DFT results

* SrPuO4 in C2/m: r2SCAN volume magnetization μ0M 0.29 T
* FrEuMnSe₃ in Cmcm: r²SCAN+rVV10 volume magnetization μ0M 0.66 T, spin polarization of the density of states at the Fermi level 100 %
* Li₈NpS₆ in R3̄: r2SCAN volume magnetization μ0M 0.13 T
* TlEuMo₂O₈ in Pbcn: r2SCAN volume magnetization μ0M 0.36 T